Simulation summary

ordered W<sub>0.5</sub>Mo<sub>0.5</sub>S<sub>2</sub>, neutral S antisite on the Mo site (S<sub>Mo</sub>) in a sheet, 24-atom host supercell by HSEsol => electron affinity χ 4.9 eV